We ran r²SCAN on HoCuGe in P63mc and found that its shear modulus G is 60.2 GPa, its Young's modulus E is 149 GPa, its Poisson ratio is 0.24, its volumetric mass density is 9.05 g/cm³, its bulk modulus −V(∂P/∂V) is 90.1 GPa and its universal elastic anisotropy index is 1.0. We ran r²SCAN+D4 on BiAsO3 in #2 and found that its shear modulus G is 27 GPa and its Young's modulus E is 65 GPa. We ran r²SCAN on Ba7Pt(BO3)6 in #148 and found that its shear modulus G is 31.4 GPa, its Young's modulus E is 82.2 GPa, its Poisson ratio is 0.31, its volumetric mass density is 5.33 g/cm³, its bulk modulus −V(∂P/∂V) is 70.0 GPa and its universal elastic anisotropy index is 0.17. When AgNi4O5 in #12 is calculated with r²SCAN+U, the shear modulus G is 79 GPa and the Young's modulus E is 208 GPa. When Sr2YCu2NiO7 in Ima2 is calculated with r²SCAN+U, the shear modulus G is 62.1 GPa, the Young's modulus E is 161 GPa, the Poisson ratio is 0.29, the volumetric mass density is 5.61 g/cm³, the bulk modulus −V(∂P/∂V) is 128 GPa and the universal elastic anisotropy index is 0.24. When Sr5BiNi2O10 in #139 is calculated with r²SCAN+U, the shear modulus G is 60.4 GPa, the Young's modulus E is 153 GPa, the Poisson ratio is 0.27, the volumetric mass density is 6.16 g/cm³, the bulk modulus −V(∂P/∂V) is 106 GPa and the universal elastic anisotropy index is 0.59. When GeSi15 in P1 is calculated with r²SCAN, the shear modulus G is 68.0 GPa, the Young's modulus E is 165 GPa, the Poisson ratio is 0.21, the volumetric mass density is 2.52 g/cm³, the bulk modulus −V(∂P/∂V) is 95.4 GPa and the universal elastic anisotropy index is 0.22. We ran r²SCAN on Y2RhAuC in #123 and found that its shear modulus G is 58.9 GPa, its Young's modulus E is 152 GPa, its Poisson ratio is 0.29, its volumetric mass density is 8.50 g/cm³, its bulk modulus −V(∂P/∂V) is 119 GPa and its universal elastic anisotropy index is 1.4. We ran r²SCAN on Y2ZnSi in #11 and found that its shear modulus G is 49.6 GPa, its Young's modulus E is 122 GPa, its Poisson ratio is 0.23, its volumetric mass density is 4.92 g/cm³, its bulk modulus −V(∂P/∂V) is 75.9 GPa and its universal elastic anisotropy index is 0.44. When Y3CuGe3 in #12 is calculated with r²SCAN, the shear modulus G is 59.7 GPa, the Young's modulus E is 146 GPa, the Poisson ratio is 0.22, the volumetric mass density is 6.21 g/cm³, the bulk modulus −V(∂P/∂V) is 88.0 GPa and the universal elastic anisotropy index is 0.25. When HfTa2 in #194 is calculated with r²SCAN, the shear modulus G is 31 GPa and the Young's modulus E is 87 GPa. When LiSnCl3 in R3c is calculated with r²SCAN, the shear modulus G is 6 GPa and the Young's modulus E is 16 GPa.